First-principles data

scandium carbodiimide (Sc2(CN2)3) (space group P63/mcm)
functional: r2SCAN meta-GGA
net moment: 0.00 μB/formula unit

ThGeTe4 (space group Cmc21)
functional: r2SCAN+D4
net moment: 0.00 μB/formula unit

Hf4TiCrC2N4 (space group Amm2)
functional: DFT (PBE)
remark: doubtful; another spin order may be lower
net moment: 2.39 μB/formula unit

Si2H6Se (space group P42nm)
functional: r2SCAN+D4
net moment: 0.00 μB/formula unit

Zr5Ge3 (space group P63/mcm)
functional: DFT (PBEsol)
net moment: 0.00 μB/formula unit

Ni3CsF12 (space group P-3)
functional: r2SCAN+U
remark: the magnetic order is undecided
net moment: 3.00 μB/formula unit

MgMnFeO4 (space group Pmn21)
functional: r2SCAN meta-GGA
net moment: 0.00 μB/formula unit

NiLi2F6 (space group P312)
functional: r2SCAN+U
net moment: 0.00 μB/formula unit

SnCo2U2 (space group P4/mbm)
functional: DFT (PBEsol)
net moment: 1.22 μB/formula unit

MoCuTe2Cl (space group P-3m1)
functional: r2SCAN+rVV10
net moment: 0.00 μB/formula unit

SnCd3Na2O6 (space group Fddd)
functional: HSE06 hybrid DFT
net moment: 0.00 μB/formula unit

Ir3Cr (space group P63/mmc)
functional: r2SCAN meta-GGA
net moment: 1.3 μB/formula unit

CuLuBaS3 (space group Cmcm)
functional: r2SCAN meta-GGA
net moment: 0.00 μB/formula unit

Cu6Pd5Fe (space group Immm)
functional: DFT (PBEsol)
net moment: 3.93 μB/formula unit

FeRu (space group Pm-3m)
functional: r2SCAN+rVV10
remark: other calculations of this phase find no net moment
net moment: 3.93 μB/formula unit

Mn2CrSbS6 (space group P-3m1)
functional: r2SCAN+rVV10
net moment: 9.05 μB/formula unit

Cd6Nd2S9 (space group P-31m)
functional: r2SCAN meta-GGA
remark: 4f moments left out
net moment: 0.00 μB/formula unit

A15 Nb3Te
functional: DFT (PBEsol)
net moment: 0.00 μB/formula unit

Zr2SrO5 (space group C2/m)
functional: r2SCAN meta-GGA
net moment: 0.00 μB/formula unit

Rb2CoI4 (space group I-42m)
functional: r2SCAN+U+rVV10
net moment: 3.00 μB/formula unit

HfCrAl5 (space group P4/mmm)
functional: r2SCAN meta-GGA
net moment: 2.70 μB/formula unit

Ir2CrO7 (space group Immm)
functional: r2SCAN+rVV10
remark: the magnetic order is undecided
net moment: 1.35 μB/formula unit

Ga2In2Mn3Cd2Bi2Te8 (space group Pmm2)
functional: r2SCAN+rVV10
remark: the magnetic order is undecided
net moment: 0.00 μB/formula unit

In2GeS5 (space group P63/mmc)
functional: r2SCAN+rVV10
net moment: 0.00 μB/formula unit